First-principles data

## Pb2SnSTeSe (Imm2)
HLE17 results
electron effective mass m*: 0.21 m_e

## LiLuIn2F6 (Fm-3m)
r²SCAN results
electron effective mass m*: 0.45 m_e

## YOH (F-43m), keeping the LaOH lattice
r²SCAN results
electron effective mass m*: 0.69 m_e

## TiSn2S5Se (P3m1)
HSE06+D3(BJ) results
electron effective mass m*: 0.72 m_e

## K3LaPu2S6 (C2/m)
r2SCAN+rVV10 results
electron effective mass m*: 11.00 m_e

## SrO2 (C2/c), strained +0.75% in shear between [010] and [001]
MS-B86bl results
remark: doubtful: the differences between the cells may be largely numerical noise or rounding
electron effective mass m*: 1.03 m_e

## Cs2TeF6 (P-3m1)
r²SCAN results
electron effective mass m*: 2.40 m_e

## Bi4Te3Se3 (R3m)
HSE06+SOC results
electron effective mass m*: 0.30 m_e

## LiVOsSn (F-43m)
MS-PBEl results
remark: doubtful
electron effective mass m*: 0.68 m_e

## Li2CaMgBrCl5 (P1)
GGA-PBEsol results
electron effective mass m*: 0.40 m_e

## Rb2KLiBr4 (Imma)
r2SCAN+rVV10 results
electron effective mass m*: 0.39 m_e

## NaBiAg2Cl6 (R3), under 6 GPa pressure
r²SCAN results
electron effective mass m*: 1.04 m_e

## RbCaP3O9 (P-6c2)
r²SCAN results
electron effective mass m*: 0.54 m_e

## RbBaDyBr6 (P-31c)
r2SCAN+rVV10 results
electron effective mass m*: 3.10 m_e

## Al4P3Bi (I-42m)
r2SCAN+D4 results
electron effective mass m*: 0.25 m_e

## SrYAuTe2S (Cmcm)
r2SCAN+rVV10 results
electron effective mass m*: 0.64 m_e

## KMgRhCl6 (P312)
r2SCAN+rVV10 results
electron effective mass m*: 6.70 m_e

## ZrS2O6 (P-3m1)
r2SCAN+D3(BJ) results
remark: doubtful
electron effective mass m*: 1.12 m_e

## CB4Cl6O (R3m), under 1.5 GPa pressure
r2SCAN+D3(BJ) results
remark: doubtful: two programs disagree under rVV10
electron effective mass m*: 1.83 m_e

## Na4Y3InO8 (R-3m)
r²SCAN results
electron effective mass m*: 0.40 m_e

## Ag4TiS4 (I-42m)
TASK results
electron effective mass m*: 1.90 m_e

## AgS2TaO7 (Cmcm), biaxial ε_∥ = -1.6%, (100) plane
rev-vdW-DF2 results
remark: doubtful
electron effective mass m*: 2.07 m_e

## CaI2·2H2O (C2/m)
r2SCAN+rVV10 results
electron effective mass m*: 0.46 m_e

## CsMg3ZnPAs2 (Pmm2), -0.5% biaxial strain in the (010) plane
GGA-PBEsol results
electron effective mass m*: 0.29 m_e

## BeCdSSe (P3m1)
HSE06 results
electron effective mass m*: 0.20 m_e

## C4O2Se4 (P2_1/c), biaxial ε_∥ = +0.75%, (010) plane
r2SCAN+D3(BJ) results
electron effective mass m*: 2.29 m_e

## La(BH4)3 (Fm-3c)
r²SCAN results
electron effective mass m*: 29.00 m_e

## Ga3AlN4 (P3m1), uniaxial [0001] strain of -0.8%
r²SCAN results
electron effective mass m*: 0.22 m_e

## K3ScTa2O8 (P-3m1)
r²SCAN results
electron effective mass m*: 1.30 m_e

## NaLi3Cl2I2 (C2)
LDA results
electron effective mass m*: 0.38 m_e

## Nb3SIBr6 (P3m1)
r2SCAN+rVV10 results
electron effective mass m*: 3.40 m_e

## C4N4S3 (Pbcn)
r2SCAN+rVV10 results
electron effective mass m*: 8.30 m_e